Computed values

Formula & Space group & System & Theory & Remark & Result \\
\hline
PdNa2H4 & I4/mmm & - & r2SCAN & - & atomic volume 13 Å^3/atom \\
Li2GeO3 & Cmc2_1 & - & PBEsol & - & bulk modulus K 72 GPa \\
Pd5Ca2As2 & P4/mmm & - & r2SCAN & - & (ρλ)_max (worst transport axis) 20.2 ×10⁻¹⁶ Ω m² \\
TlAs & C2/m & - & r2SCAN+rVV10 & - & density ρ 8.52 g/cc; energy above the convex hull of competing phases 21 meV atom⁻¹; cohesive energy 2.71 eV per atom; DOS at E_F 0.28 per eV per atom \\
tau-boride Ni21Zr2B6 & - & - & r2SCAN & - & temperature coefficient of resistivity at 300 K 0.40 % per K; resistivity ρ at T = 77 K 3.1 micro-ohm cm; lowest 8 nm nanowire resistivity among the three axes at 300 K 41 micro-ohm cm; current-weighted carrier mean free path ℓ (300 K) 5.9 nm; τ_Drude (300 K) 18 fs; electronic heat conductivity λ_e at 300 K by the Wiedemann–Franz–Lorenz law 27 W/m·K \\
Bi2AgMg2 & C2/m & - & r2SCAN+rVV10 & - & current spin polarisation (positive for majority spin) 0.00 %; v_F (rms) 11.35 10⁵ m/s; minimum plasma energy ħω_p over all directions 1.19 eV; resistivity–mean free path product 32.4 10⁻¹⁶ Ω m²; ρλ along the best axis 11.5 10⁻¹⁶ Ω m²; ρ × λ (worst-case axis) 375.7 10⁻¹⁶ Ω m² \\
SmSeO3Cl & Pnma & - & r2SCAN & 4f levels left out & E above hull 0.0 meV atom⁻¹; density ρ 4.42 g/cc \\
MnK5Cl8 & Cmmm & - & r2SCAN+U+rVV10 shifted to the HSE06 gap & - & long-wavelength refractive index 1.57; high-frequency dielectric constant ε_∞ 2.48; n(589 nm) 1.62; double refraction at long wavelengths 0.087; 589 nm birefringence 0.126; optical absorption edge at 1 μm⁻¹ (direct transitions only) 2.72 eV \\
SnYCsI6 & P312 & - & r2SCAN+rVV10 & - & n(I 5p) per atom summed over filled states 5.4; iodine 5p band centre (filled states only, valence band top at zero) -1.78 eV \\
SnZn3Y2 & Pmm2 & - & r2SCAN & - & bare Drude plasma energy 4.40 eV; lowest bare plasma energy over all polarisations 3.85 eV; lowest plasmon energy ħω_pl 13.68 eV; localized surface plasmon resonance quality factor −ε_1/ε_2 at 633 nm 0.14; solar energy absorption of an opaque layer 45 %; visible transmittance T_vis at a film thickness of 10 nm 35 % \\
Zn3Zr4Hf & P4/mmm & - & r2SCAN & - & ε″ (interband, 0.5 eV) 52; ε″ (interband, 0.75 eV) 45; ε″ (interband, 1 eV) 34; ε″ (interband, 1.25 eV) 25; ε″ (interband, 1.5 eV) 23; ε″ (interband, 2 eV) 25 \\
Zn3TiZr2 & P4/mmm & - & PBEsol+DMFT & - & largest screened d-shell local moment in the paramagnetic phase 0.162 Bohr magnetons; max. d-shell μ_inst 1.744 Bohr magnetons; quasiparticle mass enhancement 1/Z 1.102 \\
ZnAuCsSe2 & C2/m & V(Cs) (q = 0) center, supercell size: 30 atoms & HSE06 & - & computed largest energy gap near the Fermi level 2.814 eV; computed E_gap (HOMO-LUMO) 0.000 eV \\
Bi2Sr2Te5 & P-3m1 & - & r2SCAN+rVV10 & - & constant-volume specific heat capacity at 298 K 0.179 J/(g K) \\
Sn4Ag3MgSr2 & P-4m2 & - & r2SCAN & - & R at λ = 450 nm 44 %; R at λ = 550 nm 42 %; R at λ = 633 nm 44 %; R at λ = 650 nm 47 % \\
Nd4Na5Si4O16F & I-4 & Er(Na) center, 8g (0.09, 0.39, 0.48), in the defect's most favourable growth limit & r2SCAN with HSE06 band edges & - & midgap formation energy -0.89 eV \\
AuCuHf & P4/mmm & - & r2SCAN & - & magnetic moment 0.0 μB per atom \\
SrCaCu4Al2 & P-6m2 & - & r2SCAN & - & N(E_F) 0.40 per eV per atom \\
the interface of Si0.75Ge0.25 on Si(001) & - & - & r2SCAN & the alloy is an ordered stand-in & VBM of Si0.75Ge0.25 relative to Si 0.17 eV; CBM of Si0.75Ge0.25 relative to Si -0.06 eV \\
GdPtBi & F-43m & - & r2SCAN+rVV10 & - & solar energy absorption of an opaque layer 54 %; visible transmittance T_vis at a film thickness of 10 nm 20 %; mean interband ε″ (800–2500 nm) 11 \\
Au3O2(CO3)2 & P21/c & - & r2SCAN & - & magnetic moment 0.0 μB per atom \\
CuIr2YB & P4/mmm & - & r2SCAN & - & average volume of yttrium atoms by Bader partitioning 13.1 Å³; average volume of iridium atoms by Bader partitioning 20.2 Å³; average volume of copper atoms by Bader partitioning 12.6 Å³; average volume of boron atoms by Bader partitioning 6.8 Å³ \\
FeCoF6 & P-1 & - & r2SCAN+U & - & effective mass of electrons (20° from the normal to the a–c plane) 11 m₀; electron effective mass at 20° from the a axis 26 m₀ \\
Y2O2(CN2) & Immm & (011) surface & r2SCAN & - & VBM depth below vacuum 5.6 eV \\